[r²SCAN+rVV10] Sr3Sb5 (P-1, triclinic): N(E_F) with SOC = 0.33 per eV per atom
[r2SCAN meta-GGA] NaNpO4 (Cmmm): Np–O nearest-neighbor distance = 1.82 Å, Na–O nearest-neighbor distance = 2.35 Å
[r²SCAN with HSE06 band edges] BaSi7N10 (Pc, monoclinic), substitutional potassium on the barium site (remark: further charges may be stable): trap level E_t − E_v (−/0) = 1.04 eV, trap depth E_c − E_t (−/0) = 4.23 eV
[r2SCAN meta-GGA] Ni2Cu3 (R-3m): average volume per atom = 11.0 Å³ per atom